rhombohedral Zn2GaAl4 [R-3m] by r²SCAN -> real part of the dielectric function at 633 nm -50, absorptive part ε_2 of the complex permittivity for 633 nm light 34
cubic copper tantalum sulfide (110)/orthorhombic bismuth tantalate (010) interface by r2SCAN+rVV10 -> shortest distance across the interface 1.85 Å
rhombohedral Bi3Se4 (0001)/hexagonal beryllium oxide (10-10) interface by r2SCAN+rVV10 (remark: this method failed a lab check: work of separation) -> interfacial work of separation 0.295 J m⁻²
TaPt6Ge [P4/mmm] by r²SCAN -> second-order elastic constant C33 318.4 GPa, second-order elastic constant C44 52.47 GPa, Poisson's ratio ν_H in the Hill approximation 0.374, v_L (polycrystal) 4.145 km/s, transverse wave speed c_T in a polycrystalline solid 1.862 km/s, Debye temperature (elastic) 250.8 K
rhombohedral Gd2CCl [R-3m] by r²SCAN -> average interband contribution to Im(ε) in the 800–2500 nm range 9.6
HgPuBr6 [C2/m] by r2SCAN+rVV10 shifted to the HSE06 gap -> calculated absorption edge offset above E_g 0.27 eV, energy at which direct absorption first reaches 10 per micrometre 2.23 eV, direct-transition absorption coefficient α(589 nm) 6.8 per μm, ideal solar cell efficiency for a 0.5 μm thick absorber with direct absorption only 23.7 %
triclinic C13H11ClO3S [P-1] by r2SCAN+rVV10 -> C 2p orbital occupancy per atom 2.8, centre of gravity of the occupied C 2p states with respect to the top of the valence band -4.45 eV, H 1s orbital occupancy per atom 0.7, centre of gravity of the occupied H 1s states with respect to the top of the valence band -5.29 eV, O 2p orbital occupancy per atom 4.7, centre of gravity of the occupied O 2p states with respect to the top of the valence band -4.04 eV
RbInNpCl6 [P42nm] by r2SCAN+U -> calculated bandgap energy 1.7 eV
CrxFe1−xB4 (x = 0.75) [Pnnm], random substitutional alloy by r²SCAN -> site-averaged size of the atomic-sphere spin moment on chromium 0.13 μB, site-averaged size of the atomic-sphere spin moment on iron 0.21 μB
triclinic Ni6O7 [P-1] by r2SCAN+U -> rms displacement of Ni along the a axis at 298 K 0.060 Å, square root of the b-axis mean-square displacement of Ni at 298 K 0.059 Å, root mean square atomic displacement (Ni, ∥ c, 298 K) 0.063 Å, rms displacement of O along the a axis at 298 K 0.069 Å, square root of the b-axis mean-square displacement of O at 298 K 0.068 Å, root mean square atomic displacement (O, ∥ c, 298 K) 0.072 Å
Pm-3m LuMg(100) on Pmn21 Cu2HgSiS4(010) by r2SCAN+rVV10 -> shortest distance across the interface 2.44 Å, interfacial dipole shift -1.40 eV
rhombohedral LaHfN2 [R-3m] by r²SCAN -> unscreened Drude plasma energy 5.29 eV, minimum unscreened ħω_p over polarizations 4.57 eV, lowest plasmon energy 2.10 eV, onset of interband transitions 0.52 eV, spectral width of the transmission window above the plasmon 0.00 eV, −Re(ε)/Im(ε) at a wavelength of 633 nm 0.76
rhombohedral VHfCN [R3m], +1.5% axial strain in the [1-100] direction by GGA-PBEsol -> DOS within ~0.2 eV of E_F 0.453 states/eV per atom, mean Fermi velocity ⟨v_F⟩ 4.008 10⁵ m/s, E(ε) − E(0) 3.143 meV/atom, longitudinal stress in uniaxial tension (+) or compression (−) 6.594 GPa
TlDyP2Se6 [P21] by r2SCAN+rVV10 -> formation energy per atom -0.8 eV per atom
La5RuIn2 [Pbam] by r²SCAN -> plasma frequency 2.08 eV, root-mean-square Fermi velocity 2.44 ×10⁵ m/s, bulk resistivity × electron mean free path 29.3 ×10⁻¹⁶ Ω m², smallest principal plasma frequency 2.03 eV, ω_p,max 2.12 eV, figure of merit ρλ along the optimal transport axis 27.6 ×10⁻¹⁶ Ω m²
hexagonal CePH [P63/mmc] by r2SCAN + spin-orbit coupling -> spin-orbit-induced spin splitting in the valence band 0.00 meV, k-linear spin-splitting coefficient of the valence band 0.00 eV Å, magnitude of the conduction-band spin splitting 0.00 meV, spin-splitting parameter α of the conduction band 0.00 eV Å